r²SCAN+rVV10 run on tetragonal AlInAs2(100) [zincblende (110)] on top of rhombohedral KSmS2(10-14) finished: W_sep = 0.63 J m⁻², shortest film–substrate distance = 2.33 Å, interfacial dipole = 1.63 eV
r²SCAN+rVV10 run on hexagonal CaIn2P2(10-10) on top of hexagonal SrIn2P2(10-10) finished: W_sep = 1.74 J m⁻², shortest film–substrate distance = 2.61 Å, interfacial dipole = 0.200 eV